1. Na3Ac2BiS6 (C2/m): r2SCAN+rVV10 main component V_zz of the EFG tensor at Bi -2.36 ×10²¹ V/m², asymmetry parameter η of the Bi EFG tensor 0.27, magnitude of e²qQ/h at the Bi site 24.1 MHz, highest ν_NQR(Bi) 3.99 MHz, main component V_zz of the EFG tensor at Ac 10.6 ×10²¹ V/m², asymmetry parameter η of the Ac EFG tensor 0.13
2. Ni2PtSi (P4/mmm): r2SCAN main component V_zz of the EFG tensor at Ni -4.32 ×10²¹ V/m², asymmetry parameter η of the Ni EFG tensor 0.37, magnitude of e²qQ/h at the Ni site 16.9 MHz, highest ν_NQR(Ni) 8.64 MHz, asymmetry parameter η of the Si EFG tensor 0.00
3. Rb2LiPuBr5 (Cmc2_1): r2SCAN+U main component V_zz of the EFG tensor at Li 0.103 ×10²¹ V/m², asymmetry parameter η of the Li EFG tensor 0.43, magnitude of e²qQ/h at the Li site 0.100 MHz, highest ν_NQR(Li) 0.052 MHz
4. Cs2TlMoBr6 (Fm-3m): r2SCAN+U+rVV10 main component V_zz of the EFG tensor at Cs 0.00 ×10²¹ V/m², main component V_zz of the EFG tensor at Tl -0.052 ×10²¹ V/m², asymmetry parameter η of the Tl EFG tensor 0.00, main component V_zz of the EFG tensor at Mo 0.031 ×10²¹ V/m², asymmetry parameter η of the Mo EFG tensor 0.00, magnitude of e²qQ/h at the Mo site 0.017 MHz
5. BaMnAsF (P4/nmm): r2SCAN main component V_zz of the EFG tensor at Ba -0.63 ×10²¹ V/m², asymmetry parameter η of the Ba EFG tensor 0.00, magnitude of e²qQ/h at the Ba site 3.61 MHz, highest ν_NQR(Ba) 1.80 MHz, main component V_zz of the EFG tensor at Mn 2.15 ×10²¹ V/m², asymmetry parameter η of the Mn EFG tensor 0.00
6. C11H14BrNO3S (P-1): r2SCAN+rVV10 main component V_zz of the EFG tensor at N -8.64 ×10²¹ V/m², asymmetry parameter η of the N EFG tensor 0.44, magnitude of e²qQ/h at the N site 4.27 MHz, highest ν_NQR(N) 3.68 MHz, main component V_zz of the EFG tensor at S 5.48 ×10²¹ V/m², asymmetry parameter η of the S EFG tensor 0.13
7. Sr2CaPd7Pt2 (R-3m): r2SCAN main component V_zz of the EFG tensor at Sr 0.87 ×10²¹ V/m², asymmetry parameter η of the Sr EFG tensor 0.00, magnitude of e²qQ/h at the Sr site 6.41 MHz, highest ν_NQR(Sr) 1.07 MHz, main component V_zz of the EFG tensor at Ca 3.99 ×10²¹ V/m², asymmetry parameter η of the Ca EFG tensor 0.00
8. RbLu2CuSe3S (Cmcm): r2SCAN main component V_zz of the EFG tensor at Rb -1.75 ×10²¹ V/m², asymmetry parameter η of the Rb EFG tensor 0.06, magnitude of e²qQ/h at the Rb site 5.66 MHz, highest ν_NQR(Rb) 2.83 MHz, main component V_zz of the EFG tensor at Lu 2.14 ×10²¹ V/m², asymmetry parameter η of the Lu EFG tensor 0.01
9. LaPtPO (P4/nmm): r2SCAN main component V_zz of the EFG tensor at La 8.96 ×10²¹ V/m², asymmetry parameter η of the La EFG tensor 0.00, magnitude of e²qQ/h at the La site 44.6 MHz, highest ν_NQR(La) 9.56 MHz, main component V_zz of the EFG tensor at P -1.58 ×10²¹ V/m², asymmetry parameter η of the P EFG tensor 0.00
10. Ba2AgN (R3m): r2SCAN+rVV10 main component V_zz of the EFG tensor at Ag 5.61 ×10²¹ V/m², asymmetry parameter η of the Ag EFG tensor 0.00, main component V_zz of the EFG tensor at N 0.48 ×10²¹ V/m², asymmetry parameter η of the N EFG tensor 0.00, magnitude of e²qQ/h at the N site 0.236 MHz, highest ν_NQR(N) 0.177 MHz
11. TaRhB3 (Cmcm): r2SCAN main component V_zz of the EFG tensor at Ta 9.63 ×10²¹ V/m², asymmetry parameter η of the Ta EFG tensor 0.22, magnitude of e²qQ/h at the Ta site 738 MHz, highest ν_NQR(Ta) 157 MHz, main component V_zz of the EFG tensor at Rh 4.59 ×10²¹ V/m², asymmetry parameter η of the Rh EFG tensor 0.20
12. AlSiAs3 (Pnma): r2SCAN main component V_zz of the EFG tensor at Al -2.19 ×10²¹ V/m², asymmetry parameter η of the Al EFG tensor 0.34, magnitude of e²qQ/h at the Al site 7.75 MHz, highest ν_NQR(Al) 2.27 MHz, main component V_zz of the EFG tensor at Si -0.45 ×10²¹ V/m², asymmetry parameter η of the Si EFG tensor 0.32
13. Sc4Ru3Si (P4/mmm): r2SCAN main component V_zz of the EFG tensor at Si -1.55 ×10²¹ V/m², asymmetry parameter η of the Si EFG tensor 0.00
14. Ag4SnBr6 (Cm): r2SCAN+rVV10 main component V_zz of the EFG tensor at Sn 5.39 ×10²¹ V/m², asymmetry parameter η of the Sn EFG tensor 0.25
15. Tl2BiScTe4 (P2/m): r2SCAN+rVV10 main component V_zz of the EFG tensor at Bi 6.74 ×10²¹ V/m², asymmetry parameter η of the Bi EFG tensor 0.51, magnitude of e²qQ/h at the Bi site 68.8 MHz, highest ν_NQR(Bi) 11.2 MHz, main component V_zz of the EFG tensor at Sc -0.34 ×10²¹ V/m², asymmetry parameter η of the Sc EFG tensor 0.52
16. Mg3TaRh4 (Pmmm): r2SCAN main component V_zz of the EFG tensor at Ta 11.4 ×10²¹ V/m², asymmetry parameter η of the Ta EFG tensor 0.04, magnitude of e²qQ/h at the Ta site 870 MHz, highest ν_NQR(Ta) 186 MHz
17. Ca2RhIn3 (P63/mmc): r2SCAN main component V_zz of the EFG tensor at Ca 1.46 ×10²¹ V/m², asymmetry parameter η of the Ca EFG tensor 0.00, magnitude of e²qQ/h at the Ca site 1.44 MHz, highest ν_NQR(Ca) 0.308 MHz, main component V_zz of the EFG tensor at Rh -0.11 ×10²¹ V/m², asymmetry parameter η of the Rh EFG tensor 0.00
18. Zr4PdAg (P4/mmm): r2SCAN main component V_zz of the EFG tensor at Pd -6.94 ×10²¹ V/m², asymmetry parameter η of the Pd EFG tensor 0.00, magnitude of e²qQ/h at the Pd site 111 MHz, highest ν_NQR(Pd) 33.2 MHz, main component V_zz of the EFG tensor at Ag -6.56 ×10²¹ V/m², asymmetry parameter η of the Ag EFG tensor 0.00
19. CsCeScS5 (Cmcm): r2SCAN+rVV10 main component V_zz of the EFG tensor at Cs 5.94 ×10²¹ V/m², asymmetry parameter η of the Cs EFG tensor 0.02, magnitude of e²qQ/h at the Cs site 0.493 MHz, highest ν_NQR(Cs) 0.106 MHz, main component V_zz of the EFG tensor at Sc -1.25 ×10²¹ V/m², asymmetry parameter η of the Sc EFG tensor 0.43
20. Ti2Pd3Cu (P4mm): r2SCAN main component V_zz of the EFG tensor at Cu -2.22 ×10²¹ V/m², asymmetry parameter η of the Cu EFG tensor 0.00, magnitude of e²qQ/h at the Cu site 11.8 MHz, highest ν_NQR(Cu) 5.91 MHz
21. LaMgIrZn2 (Imm2): r2SCAN main component V_zz of the EFG tensor at La 8.94 ×10²¹ V/m², asymmetry parameter η of the La EFG tensor 0.22, magnitude of e²qQ/h at the La site 44.5 MHz, highest ν_NQR(La) 9.50 MHz, main component V_zz of the EFG tensor at Mg 0.78 ×10²¹ V/m², asymmetry parameter η of the Mg EFG tensor 0.55
22. LuIr2 (Fd-3m): r2SCAN main component V_zz of the EFG tensor at Lu 0.00 ×10²¹ V/m²
23. Sr2Rh2Ga3 (C2/m): r2SCAN main component V_zz of the EFG tensor at Sr -8.77 ×10²¹ V/m², asymmetry parameter η of the Sr EFG tensor 0.26, magnitude of e²qQ/h at the Sr site 64.7 MHz, highest ν_NQR(Sr) 10.7 MHz, main component V_zz of the EFG tensor at Rh -10.8 ×10²¹ V/m², asymmetry parameter η of the Rh EFG tensor 0.50
24. TlPSeS2 (Immm): r2SCAN+rVV10 main component V_zz of the EFG tensor at S 17.5 ×10²¹ V/m², asymmetry parameter η of the S EFG tensor 0.10, magnitude of e²qQ/h at the S site 29.4 MHz, highest ν_NQR(S) 14.7 MHz